Computed values

intermetallic Y3IrAg2 [P-3m1] by DFT (r2SCAN) → unit cell volume (6 atoms) 133.4 Å³
lanthanum aluminum oxide LaAlO3 [Imma] by DFT-PBE → unit cell volume (Z = 4) 223.2 Å³
MgCu2-type SrAl2 [Fd-3m] by DFT-PBEsol → unit cell volume 551.9 Å³, number of atoms in the cell 24
Cr3N2 [C2/m] by DFT (r2SCAN) → unit cell volume 290.4 Å³, number of atoms in the cell 30, volume per atom 9.680 Å³
intermetallic NbPd2Al3 [P4/mmm] by r2SCAN+SOC → unit cell volume (Z = 1) 90.07 Å³, volume per atom 15.01 Å³
strontium praseodymium copper germanide SrPrCu2Ge2 [P-3m1] by DFT (r2SCAN) → unit cell volume 133.9 Å³, number of formula units Z 1, volume per atom 22.31 Å³
praseodymium nickel silicide Pr3Ni6Si2 [Im-3m] by DFT (r2SCAN) → unit cell volume (44 atoms) 714.6 Å³, volume per atom 16.24 Å³
Pd3Ni3GeSi2 [P-62m] by DFT-PBEsol → unit cell volume 113.6 Å³, number of atoms in the cell 9